Calculated properties

CaGe4Se5 in No. 1 by r2SCAN+rVV10 -> net magnetic moment 0.00 μB/formula unit